Formula, Space group, Method, Remark, Result
LiNa2CuTe2, P-6m2, PET-OMat-S (machine-learned potential), -, conventional cell volume 147.9 Å³; number of formula units Z 1; volume per atom 24.65 Å³
RbK3Zn2H8, P-3m1, DFT (r2SCAN), -, unit cell volume 263.1 Å³; number of atoms in the cell 14
β-GaN, -, PET-OMat-S (machine-learned potential), -, unit cell volume 94.07 Å³; number of atoms in the cell 8; volume per atom 11.76 Å³
MgCdTe2, P3m1, DFT-PBEsol, -, volume of the unit cell (4 atoms) 135.3 Å³
Pt5PdCo4Ni2, Imm2, DFT (r2SCAN), "doubtful: the run may have ended in a false, metastable or unconverged electronic or spin state", unit cell volume 318.8 Å³; number of atoms in the cell 24
HfTi2Si3, Cmmm, DFT (r2SCAN), -, volume of the unit cell 185.7 Å³; number of formula units Z 2
PtGe2, Fm-3m, PET-OMAD-S (machine-learned potential), -, unit cell volume (12 atoms) 215.7 Å³; volume per atom 17.97 Å³
Rh8Sn, I4/mmm, PET-OMat-S (machine-learned potential), -, cell volume V 264.7 Å³; number of atoms in the cell 18